DFT results

When ZnAlBO₄ (space group I-4) is calculated with r²SCAN+D4, the lowest optical phonon at the zone centre (negative if imaginary) is 186.8 cm⁻¹, the mean electronic relative permittivity is 2.969, the long-wavelength refractive index (mean over directions) is 1.723 and the birefringence (extraordinary less ordinary index) is -0.005.
We ran r²SCAN+rVV10 on AlTi₄N₃(0001) [P6₃/mmc] grown on ThOTe(001) [P4/nmm], coincidence cell 2 and found that its shortest distance across is 2.61 Å and its interface dipole is 0.248 eV.
When In₂Al₂P₃As (space group R3m) is calculated with r2SCAN meta-GGA, the lowest optical phonon at the zone centre (negative if imaginary) is 42.29 cm⁻¹.
When Pd₃Ge (space group Cmcm) is calculated with r2SCAN meta-GGA, the plasma frequency is 5.43 eV, the rms Fermi velocity is 6.11 ×10⁵ m/s, the resistivity times mean free path is 11.0 ×10⁻¹⁶ Ω m², the lowest plasma frequency is 4.87 eV, the highest plasma frequency is 5.80 eV and the resistivity times mean free path along best axis is 8.94 ×10⁻¹⁶ Ω m².